According to GAM, RuLaP in No. 129 has a unit-cell volume (6 atoms) of 132.3 Å³.
According to DFT (r2SCAN), Na2ClBr in P-4m2 has a unit-cell volume of 128.3 Å³ and a number of atoms in the cell of 4.
At the DFT (r2SCAN) level, Zn4MgO5 in No. 44 shows a unit-cell volume of 235.9 Å³ and a number of formula units Z of 2.
At the r2SCAN+D3(BJ) level, BiCuSrSe3 in No. 11 shows a unit-cell volume (Z = 2) of 311.6 Å³.
At the DFT (r2SCAN) level, AlPdY in No. 62 shows a unit-cell volume of 237.7 Å³ and a number of formula units Z of 4.
According to r2SCAN+rVV10, Al2BeTe4 in No. 82 has a unit-cell volume (14 atoms) of 401.5 Å³.
At the DFT (r2SCAN) level, CoNiSe4 in No. 14 shows a unit-cell volume of 211.6 Å³ and a number of formula units Z of 2.
At the PET-OMat-S (machine-learned potential) level, Ca7Bi3O2 in I4/mmm shows a unit-cell volume of 617.5 Å³ and a number of atoms in the cell of 24.
According to PET-OMat-S (machine-learned potential), VZnLa2O6 in No. 123 has a unit-cell volume (Z = 1) of 123.3 Å³.
According to r2SCAN+rVV10, BiTeF in No. 166 has a unit-cell volume (hexagonal axes) of 477.0 Å³ and a number of atoms in the cell of 18.
At the r2SCAN+rVV10 level, AuNaTe in No. 194 shows a unit-cell volume of 154.4 Å³ and a number of formula units Z of 2.
At the DFT (r2SCAN) level, Rh2Zr2Y in No. 139 shows a unit-cell volume of 218.6 Å³ and a number of atoms in the cell of 10.